According to DFT-r2SCAN, Ni2BaAs4 (I4/mmm, no. 139) has a CIE 1976 lightness of 74, a color coordinate a* of 2, a b* (CIELAB color) of 8 and a chroma (C*ab) of 9.
According to r2SCAN+rVV10 with HSE06 band edges, Fm-3m TiN(100) on Imma SiB3(110) (remark: this method failed a lab check: a barrier's change between two metals on one substrate) has a Schottky barrier to the conduction band of 1.36 eV and a Schottky barrier to the valence band of 0.826 eV.